Computed values

1. bismuth orthoborate (BiBO$_{3}$) (space group P2$_{1}$/c, No. 14): r²SCAN+rVV10 volume of the unit cell (Z = 4) 256.8 Å³, volume per atom 12.84 Å³
2. C$_{6}$Nb$_{3}$Si$_{2}$W (space group P3m1, No. 156): DFT (PBEsol) unit-cell volume 149.9 Å³, number of atoms in the cell 12
3. La$_{3}$Sn$_{5}$Tl$_{2}$ (space group Cmmm, No. 65): DFT (r2SCAN) cell volume (20 atoms) 583.4 Å³
4. Hg$_{2}$MgTe$_{5}$Zn$_{2}$ (space group C2, No. 5): hybrid DFT (HSE06) unit cell volume 647.9 Å³, number of formula units Z 2
5. Cr2RhPt2 (space group I4/mmm): DFT (r2SCAN) cell volume (10 atoms) 141.6 Å³, volume per atom 14.16 Å³
6. HgPb$_{3}$Se$_{3}$Te (space group R3m, No. 160): r²SCAN+rVV10 cell volume (hexagonal axes, 24 atoms) 685.2 Å³, volume per atom 28.55 Å³
7. FeIr$_{2}$Zn (space group P4/mmm, No. 123): SOGGA (remark: not the ground state) unit cell volume (4 atoms) 51.62 Å³
8. tetragonal tungsten silicide: WC unit cell volume 80.83 Å³, number of atoms in the cell 6
9. AgMg$_{2}$Rh$_{2}$Zn$_{5}$ (space group P4/mbm, No. 127): DFT (r2SCAN) volume of the conventional unit cell (20 atoms) 317.0 Å³
10. orthorhombic perovskite potassium niobium oxide: OFR2 cell volume V 128.8 Å³, number of atoms in the cell 10
11. GaIn$_{3}$Se$_{4}$ (space group I422, No. 97): DFT (PBEsol) unit cell volume 405.8 Å³, number of formula units Z 2, volume per atom 25.37 Å³
12. AgKO$_{2}$ (space group Cmcm, No. 63): DFT (PBEsol) cell volume V (Z = 4) 299.9 Å³
13. DyCuPb (space group P4/nmm): DFT (r2SCAN) volume of the unit cell 153.7 Å³, number of formula units Z 2
14. AgAl$_{5}$Ti$_{4}$ (space group P4/mmm, No. 123): DFT (r2SCAN) volume of the conventional unit cell 160.9 Å³, number of formula units Z 1
15. C$_{9}$Zr$_{10}$ (space group C2/c, No. 15): DFT (r2SCAN) volume of the conventional unit cell 1050 Å³, number of formula units Z 4, volume per atom 13.81 Å³
16. In4AlSb5 (space group I-4m2): revTPSS unit-cell volume 677.7 Å³, number of atoms in the cell 20, volume per atom 33.89 Å³
17. AlBIn$_{4}$P$_{6}$ (space group P3m1, No. 156): DFT (PBEsol) unit cell volume (12 atoms) 266.3 Å³
18. CuBiTe3 (space group Cmc21): DFT (r2SCAN) volume of the conventional unit cell 647.7 Å³, number of atoms in the cell 20
19. Cu$_{3}$In (space group P6$_{3}$/mmc, No. 194): DFT (PBEsol) unit cell volume 109.5 Å³, number of formula units Z 2, volume per atom 13.68 Å³
20. rutile stannic oxide: DFT (PBEsol) unit cell volume (6 atoms) 73.28 Å³
21. HfZr5Ga2O2 (space group Amm2): SevenNet-l3i5 (machine-learned potential) unit-cell volume 349.9 Å³, number of atoms in the cell 20
22. CuCoCr4S8 (space group F-43m): DFT (r2SCAN) unit cell volume (56 atoms) 958.2 Å³
23. zirconium(III) chloride (ZrCl$_{3}$) (space group P6$_{3}$/mcm, No. 193): rev-vdW-DF2 unit cell volume (Z = 2) 211.0 Å³
24. yttrium metaborate (YB$_{3}$O$_{6}$) (space group C2/c, No. 15): r²SCAN+rVV10 cell volume V (40 atoms) 378.8 Å³
25. cubic strontium difluoride: DFT (r2SCAN) volume of the unit cell 194.8 Å³, number of formula units Z 4
26. Ga$_{2}$Ti (space group Cmmm, No. 65): DFT (r2SCAN) cell volume V 185.2 Å³, number of formula units Z 4, volume per atom 15.43 Å³
27. silicon dioxide (SiO$_{2}$) (space group Pna2$_{1}$, No. 33): Vashishta (force field) volume of the conventional unit cell 169.2 Å³, number of formula units Z 4, volume per atom 14.10 Å³
28. Sn2SiGe3 (space group P3m1): PET-OMat-S (machine-learned potential) volume of the unit cell 164.0 Å³, number of formula units Z 1, volume per atom 27.33 Å³
29. AgFeOSe (space group R3m, No. 160): PET-OMat-S (machine-learned potential) volume of the conventional unit cell (hexagonal axes, 12 atoms) 191.9 Å³
30. wurtzite gallium(III) antimonide (space group P6$_{3}$mc, No. 186): PET-OMat-S (machine-learned potential) volume of the unit cell 120.1 Å³, number of atoms in the cell 4, volume per atom 30.03 Å³
31. Ca4Au2AsP (space group P2/m): PET-OMat-S (machine-learned potential) unit-cell volume 222.9 Å³, number of formula units Z 1
32. AgIr$_{2}$Zn$_{4}$ (space group Cmmm, No. 65): DFT (PBEsol) cell volume (Z = 2) 211.0 Å³